Computed values

compound & symmetry & system & method & result \\
\hline
Pt2NbGe & Pmma & - & DFT (r2SCAN) & main component Vzz of the EFG tensor at Nb -3.81 ×10²¹ V/m²; EFG asymmetry (Nb) 0.44; Nb quadrupolar coupling constant CQ (absolute value) 29.5 MHz; highest Nb NQR frequency 4.84 MHz; main component Vzz of the EFG tensor at Ge -9.56 ×10²¹ V/m²; EFG asymmetry (Ge) 0.24 \\
K3NiO2 & P42/mnm & - & DFT (r2SCAN) & magnetization M 0.17 μB/atom \\
CrHf2N3 & Immm & (001) biaxial strain, ε = +1.5% & MACE-MPA-0 (machine-learned potential) & lowest zone-center optical phonon frequency (negative if imaginary) 99.01 1/cm \\
Sc2Rh5CuB2 & P4/mbm & - & DFT (r2SCAN) & CIELAB lightness 78; a* value 0.00 \\